First-principles data

monoclinic MnTaO<sub>3</sub>F (P2<sub>1</sub>)
functional: r2SCAN+U
minimum of the donor d character at the valence band edge and the acceptor d character at the conduction band edge: 58 %